* P63/mmc BN(0001) on P-3c1 Mg4Nb2O9(0001): r²SCAN+rVV10 with HSE06 band edges valence band offset Ev(BN) − Ev(Mg₄Nb₂O₉) -1.04 eV, conduction band offset Ec(BN) − Ec(Mg₄Nb₂O₉) -0.77 eV
* trigonal NiSe [P-3m1], sheet, 1L: DFT-LDA DOS within ~0.2 eV of EF 0.731 states/eV per atom
* W5Au [Cmmm]: GGA-PBEsol (remark: without LO-TO splitting) ω_max(Γ) 205 cm^-1
* tetragonal Al₅NbTi₂ [I4/mmm]: r²SCAN volume per atom 15.9 Å³ per atom
* trigonal Al₄BaO₈Sr [P-31m]: MACE-MPA-0 (machine-learned potential) c44 40.92 GPa, Poisson's ratio from the Hill-averaged bulk and shear moduli 0.283, polycrystalline P-wave velocity 6.358 km/s, transverse wave speed cT in a polycrystalline solid 3.499 km/s, Debye temperature from elastic wave velocities 481.1 K
* orthorhombic Co₆Mn₅Mo [Immm]: r²SCAN dNN(Mo–Co) 2.48 Å, dNN(Mn–Co) 2.49 Å
* tetragonal BaLiMg₂ [P4/mmm]: GGA-PBEsol volume per atom 31.5 Å³ per atom
* triclinic C₁₂H₁₆Cl₂N₂Si [P-1]: r²SCAN+rVV10 K0 13 GPa
* Hf2Ti2Se5Te3 [Pm]: r²SCAN+D3(BJ) DOS within ~0.4 eV of EF 0.321 states/eV per atom
* Fe4Rh2GaSi [P-4m2]: r²SCAN bare conduction-electron plasma energy Ep 4.76 eV, energy of the lowest plasmon mode 19.00 eV, −ε1/ε2 at 633 nm 0.23, total solar absorptance of an opaque surface 42 %, VLT (10 nm film) 23 %, spectral extent of optical hyperbolicity 0.00 eV
* monoclinic Br₄NpO₂Rb₂ [C2/m]: r²SCAN+rVV10 shifted to the HSE06 gap theoretical blueshift of the absorption onset from the bandgap 0.35 eV, direct absorption onset at α = 10 μm⁻¹ 3.68 eV, linear absorption coefficient (direct transitions, 589 nm) 0.00 per μm, η_max of an ideal 0.5 μm thick solar cell (direct transitions only) 3.2 %
* Ca₃SnO (100)/SnO₂ (100) interface: r²SCAN+rVV10 work of separation per unit area 1.32 J/m², minimum interfacial distance 2.24 Å, potential step due to the interface dipole -3.53 eV